{"formula": "trigonal IrRhAgO6", "sg": "No. 163", "xc": "r2SCAN", "electronic density of states at the Fermi level N(E_F) [per eV per atom]": 0.58}
{"formula": "hexagonal ZnNi2Hf", "sg": "No. 194", "xc": "r2SCAN", "N(E_F) including spin-orbit coupling [per eV per atom]": 0.55, "binding energy per atom relative to free atoms (SOC included) [eV per atom]": 4.60}